DFT results

- orthorhombic Pb2Cd2S2SeTe (#38): GGA-PBEsol conventional cell volume 490.9 Å³, number of formula units Z 2
- rhombohedral ZrHfS4 (#166): PET-OMat-S (machine-learned potential) conventional cell volume (hexagonal axes) 348.0 Å³, number of atoms in the cell 18
- tetragonal GaAlGe4Sb2 (#82): HSE06 hybrid DFT conventional cell volume 421.0 Å³, number of formula units Z 2
- cubic SnNiNb (#216): r2SCAN+rVV10 conventional cell volume 211.2 Å³, number of formula units Z 4, volume per atom 17.60 Å³
- tetragonal ferrosoferric oxide (Fe3O4) (#109): PET-OMat-S (machine-learned potential) (remark: doubtful) conventional cell volume (Z = 4) 319.9 Å³
- KNiSbO4 (Cm): r2SCAN+U conventional cell volume (Z = 2) 202.2 Å³
- orthorhombic Ga3Au (#38): GGA-PBE conventional cell volume 150.8 Å³, number of formula units Z 2, volume per atom 18.85 Å³
- cubic TaBaO3 (#221): DFT-LDA conventional cell volume 65.83 Å³, number of formula units Z 1
- orthorhombic VTe3 (#63): rev-vdW-DF2 conventional cell volume 392.9 Å³, number of atoms in the cell 16
- rhombohedral GaHf2N (#166): r2SCAN meta-GGA conventional cell volume (hexagonal axes, 12 atoms) 183.4 Å³
- tetragonal Ge2SiC (#115): LAK conventional cell volume (4 atoms) 67.63 Å³, volume per atom 16.91 Å³
- orthorhombic LuGe2Si (#63): r2SCAN+rVV10 conventional cell volume 300.8 Å³, number of formula units Z 4
- TiCl2 (Fmm2): r2SCAN+D3(BJ) conventional cell volume 230.3 Å³, number of formula units Z 4
- orthorhombic Hf3GeN (#63): r2SCAN meta-GGA conventional cell volume 322.4 Å³, number of formula units Z 4
- tetragonal W8Nb (#139): r2SCAN meta-GGA conventional cell volume (Z = 2) 290.0 Å³, volume per atom 16.11 Å³
- cubic BaSnO3 (Pm-3m): GGA-PBE conventional cell volume 73.30 Å³, number of atoms in the cell 5
- orthorhombic Ag3NaRb2Cs2S4 (#42): AM05 conventional cell volume (Z = 4) 1301 Å³
- Sr2AlFeO6 (Fm-3m): HSE06 hybrid DFT (remark: not the ground state) conventional cell volume (40 atoms) 426.6 Å³
- CdCo3O4 (Pm-3m): revPBE (remark: not the ground state) conventional cell volume 87.67 Å³, number of formula units Z 1, volume per atom 10.96 Å³
- orthorhombic SnHf3O8 (#38): GGA-PBEsol conventional cell volume 263.6 Å³, number of atoms in the cell 24
- CsRb3Ag2As2 (Pm): r2SCAN+rVV10 conventional cell volume (8 atoms) 264.0 Å³
- hexagonal Al5Mo (#189): MACE-MPA-0 (machine-learned potential) conventional cell volume 91.99 Å³, number of atoms in the cell 6
- Y2Co2Zn (Immm): PET-OMat-S (machine-learned potential) conventional cell volume 183.4 Å³, number of formula units Z 2
- InCl (Pnma): r2SCAN+rVV10 conventional cell volume (8 atoms) 225.8 Å³